We ran r2SCAN on Sc₃Zr₃TaN₈ [R3̄m] and found that its zz component of the Sc electric-field-gradient tensor in its principal axis system is 0.73 ×10²¹ V/m², its ηQ(Sc) is 0.49, its magnitude of e²qQ/h at the Sc site is 3.90 MHz, its highest ν_NQR(Sc) is 0.814 MHz, its zz component of the Zr electric-field-gradient tensor in its principal axis system is 1.86 ×10²¹ V/m² and its ηQ(Zr) is 0.93.